Calculated properties

- rhombohedral silver palladium selenide (AgPdSe2) in R-3m, #166: r2SCAN formation energy relative to the convex hull 54 meV per atom, cohesive energy (E_coh) 3.23 eV/atom, density of states at the Fermi level 0.45 per eV per atom, γ_band 4.28 mJ/(mol K²), D_calc 7.90 g/cm³
- tetragonal lanthanum zinc nitride (La3ZnN3) in P4/mmm, #123: r2SCAN formation energy relative to the convex hull 96 meV per atom, cohesive energy (E_coh) 5.17 eV/atom, density of states at the Fermi level 0.38 per eV per atom, γ_band 6.23 mJ/(mol K²), D_calc 6.84 g/cm³